First-principles data

| Crystal | Space group | Case | lab value | Theory | Result |
|---|---|---|---|---|---|
| V6ScGe6 | P6/mmm | - | - | a learned potential, harmonic, on a structure that the potential relaxed and DFT didn't | first phononic band gap edge ratio from a machine-learned interatomic potential (upper/lower, 1 when there is no gap) 1; zero-point vibrational energy (ZPVE) from a machine-learning interatomic potential 40.1 meV per atom; S_vib (298 K, MLIP) 351 J/(mol K) |
| Sc2Si3O9 | P63/mcm | - | - | a learned potential, harmonic, on a structure that the potential relaxed and DFT didn't | first phononic band gap edge ratio from a machine-learned interatomic potential (upper/lower, 1 when there is no gap) 1.15; zero-point vibrational energy (ZPVE) from a machine-learning interatomic potential 94.3 meV per atom; S_vib (298 K, MLIP) 197 J/(mol K) |
| IrTa2B2 | P4/mbm | - | - | a learned potential, harmonic, on a structure that the potential relaxed and DFT didn't | first phononic band gap edge ratio from a machine-learned interatomic potential (upper/lower, 1 when there is no gap) 2.32; zero-point vibrational energy (ZPVE) from a machine-learning interatomic potential 57.5 meV per atom; S_vib (298 K, MLIP) 118.5 J/(mol K) |
| Sc3PtCu2 | P-3m1 | - | - | a learned potential, harmonic, on a structure that the potential relaxed and DFT didn't | first phononic band gap edge ratio from a machine-learned interatomic potential (upper/lower, 1 when there is no gap) 1.15; zero-point vibrational energy (ZPVE) from a machine-learning interatomic potential 28.1 meV per atom; S_vib (298 K, MLIP) 219.6 J/(mol K) |
| In3La7O2 | Cmmm | - | - | a learned potential, harmonic, on a structure that the potential relaxed and DFT didn't | first phononic band gap edge ratio from a machine-learned interatomic potential (upper/lower, 1 when there is no gap) 1.63; zero-point vibrational energy (ZPVE) from a machine-learning interatomic potential 24.8 meV per atom; S_vib (298 K, MLIP) 498 J/(mol K) |
| MgSiO3 | P-1 | element: Mg | MgSiO3 (phase not stated): standard entropy 67.78 J/(mol K) (298 K) | a learned potential, harmonic, on a structure that the potential relaxed and DFT didn't | first phononic band gap edge ratio from a machine-learned interatomic potential (upper/lower, 1 when there is no gap) 1.1; zero-point vibrational energy (ZPVE) from a machine-learning interatomic potential 92.2 meV per atom; S_vib (298 K, MLIP) 69.0 J/(mol K); Mg phonon band center (MLIP) 291 cm^-1; one-dimensional root-mean-square displacement of magnesium at 298 K (MLIP) 0.088 Å |
| Cu3ZnO4 | P-4m2 | - | - | PET-OMat, harmonic, on a structure that the potential relaxed and DFT didn't | first phononic band gap edge ratio from a machine-learned interatomic potential (upper/lower, 1 when there is no gap) 1; zero-point vibrational energy (ZPVE) from a machine-learning interatomic potential 54.8 meV per atom; S_vib (298 K, MLIP) 184.8 J/(mol K) |
| NiBBi | P-1 | - | - | PET-MAD, harmonic, on a structure that the potential relaxed and DFT didn't | first phononic band gap edge ratio from a machine-learned interatomic potential (upper/lower, 1 when there is no gap) 1.14; zero-point vibrational energy (ZPVE) from a machine-learning interatomic potential 50.8 meV per atom; S_vib (298 K, MLIP) 91.8 J/(mol K) |
| BeHgSe2 | Pna21 | - | - | PET-MAD, harmonic, on a structure that the potential relaxed and DFT didn't | first phononic band gap edge ratio from a machine-learned interatomic potential (upper/lower, 1 when there is no gap) 1.19; zero-point vibrational energy (ZPVE) from a machine-learning interatomic potential 38.4 meV per atom; S_vib (298 K, MLIP) 141.2 J/(mol K) |
| Ti3ScSb4 | P-3m1 | - | - | PET-MAD, harmonic, on a structure that the potential relaxed and DFT didn't | first phononic band gap edge ratio from a machine-learned interatomic potential (upper/lower, 1 when there is no gap) 1.19; zero-point vibrational energy (ZPVE) from a machine-learning interatomic potential 28.9 meV per atom; S_vib (298 K, MLIP) 282.4 J/(mol K) |
| Cu4MoO5 | P4212 | - | - | PET-MAD, harmonic, on a structure that the potential relaxed and DFT didn't | first phononic band gap edge ratio from a machine-learned interatomic potential (upper/lower, 1 when there is no gap) 1.46; zero-point vibrational energy (ZPVE) from a machine-learning interatomic potential 59.5 meV per atom; S_vib (298 K, MLIP) 252 J/(mol K) |
| K4BN2Cl | P21/c | - | - | PET-MAD, harmonic, on a structure that the potential relaxed and DFT didn't | first phononic band gap edge ratio from a machine-learned interatomic potential (upper/lower, 1 when there is no gap) 1.07; zero-point vibrational energy (ZPVE) from a machine-learning interatomic potential 51.2 meV per atom; S_vib (298 K, MLIP) 276.8 J/(mol K) |
| FeNbHf2 | P-3m1 | - | - | PET-OMat, harmonic, on a structure that the potential relaxed and DFT didn't | first phononic band gap edge ratio from a machine-learned interatomic potential (upper/lower, 1 when there is no gap) 1; zero-point vibrational energy (ZPVE) from a machine-learning interatomic potential 25.3 meV per atom; S_vib (298 K, MLIP) 153.2 J/(mol K) |
| Cu2WBa | P-3m1 | - | - | PET-MAD, harmonic, on a structure that the potential relaxed and DFT didn't | first phononic band gap edge ratio from a machine-learned interatomic potential (upper/lower, 1 when there is no gap) 1.07; zero-point vibrational energy (ZPVE) from a machine-learning interatomic potential 21.7 meV per atom; S_vib (298 K, MLIP) 167.6 J/(mol K) |
| Ge5Te3 | Cmcm | - | - | PET-MAD, harmonic, on a structure that the potential relaxed and DFT didn't | first phononic band gap edge ratio from a machine-learned interatomic potential (upper/lower, 1 when there is no gap) 1; zero-point vibrational energy (ZPVE) from a machine-learning interatomic potential 27.0 meV per atom; S_vib (298 K, MLIP) 323.2 J/(mol K) |
| BaMgMoO5 | P-1 | - | - | PET-MAD, harmonic, on a structure that the potential relaxed and DFT didn't | first phononic band gap edge ratio from a machine-learned interatomic potential (upper/lower, 1 when there is no gap) 1.11; zero-point vibrational energy (ZPVE) from a machine-learning interatomic potential 64.4 meV per atom; S_vib (298 K, MLIP) 186.4 J/(mol K) |
| SnGeO4 | Pbcn | - | - | PET-MAD, harmonic, on a structure that the potential relaxed and DFT didn't | first phononic band gap edge ratio from a machine-learned interatomic potential (upper/lower, 1 when there is no gap) 1.02; zero-point vibrational energy (ZPVE) from a machine-learning interatomic potential 77.9 meV per atom; S_vib (298 K, MLIP) 91.8 J/(mol K) |
| NiAs-type TiSb | - | - | - | a learned potential, harmonic, on a structure that the potential relaxed and DFT didn't | first phononic band gap edge ratio from a machine-learned interatomic potential (upper/lower, 1 when there is no gap) 1.27; zero-point vibrational energy (ZPVE) from a machine-learning interatomic potential 31.6 meV per atom; S_vib (298 K, MLIP) 67.2 J/(mol K) |
| Cr2PbBaO5 | Pnma | - | - | PET-OMat, harmonic, on a structure that the potential relaxed and DFT didn't | first phononic band gap edge ratio from a machine-learned interatomic potential (upper/lower, 1 when there is no gap) 1.04; zero-point vibrational energy (ZPVE) from a machine-learning interatomic potential 52.6 meV per atom; S_vib (298 K, MLIP) 222.3 J/(mol K) |
| Pt6NiCoMn8 | Ama2 | - | - | a learned potential, harmonic, on a structure that the potential relaxed and DFT didn't | first phononic band gap edge ratio from a machine-learned interatomic potential (upper/lower, 1 when there is no gap) 1; zero-point vibrational energy (ZPVE) from a machine-learning interatomic potential 30.8 meV per atom; S_vib (298 K, MLIP) 539 J/(mol K) |
| CaFeIn3O4 | R-3m | - | - | PET-OMat, harmonic, on a structure that the potential relaxed and DFT didn't | first phononic band gap edge ratio from a machine-learned interatomic potential (upper/lower, 1 when there is no gap) 1.03; zero-point vibrational energy (ZPVE) from a machine-learning interatomic potential 44.8 meV per atom; S_vib (298 K, MLIP) 253.8 J/(mol K) |
| In5Te6 | C2/m | - | - | a learned potential, harmonic, on a structure that the potential relaxed and DFT didn't | first phononic band gap edge ratio from a machine-learned interatomic potential (upper/lower, 1 when there is no gap) 1; zero-point vibrational energy (ZPVE) from a machine-learning interatomic potential 16.5 meV per atom; S_vib (298 K, MLIP) 530 J/(mol K) |
| In2SiTe5 | C2221 | - | - | PET-MAD, harmonic, on a structure that the potential relaxed and DFT didn't | first phononic band gap edge ratio from a machine-learned interatomic potential (upper/lower, 1 when there is no gap) 1.11; zero-point vibrational energy (ZPVE) from a machine-learning interatomic potential 23.5 meV per atom; S_vib (298 K, MLIP) 356.8 J/(mol K) |
| NiY2SrO5 | P21/c | - | - | PET-OMat, harmonic, on a structure that the potential relaxed and DFT didn't | first phononic band gap edge ratio from a machine-learned interatomic potential (upper/lower, 1 when there is no gap) 1; zero-point vibrational energy (ZPVE) from a machine-learning interatomic potential 52.5 meV per atom; S_vib (298 K, MLIP) 213.3 J/(mol K) |